Calculated properties

Formula  Space group  Theory  Long-wave birefringence by independent particles  Long-wave refractive index by independent particles
silver bismuth tungstate (AgBiW$_2$O$_8$)  C2/m  r²SCAN with independent particles and HSE06's gap, at long wavelengths  0.107  2.22
GaGeSe  R$\bar{3}$m  r²SCAN+D4 with independent particles and HSE06's gap, at long wavelengths  0.074  3.02